Calculated properties

[AM05] hexagonal barium strontium cobalt oxide BaSrCo2O6 [P-6m2] (remark: doubtful: it includes the strain energy of another functional's geometry): E − E(P4/mmm) = -156.9 meV/atom